DFT results

Q: What does MACE-MPA-0 (machine-learned potential) give for eta-AuSn<sub>4</sub> (Ccce, #68)?
A: The conventional cell volume (Z = 4) is 524.1 Å³ and the volume per atom is 26.20 Å³.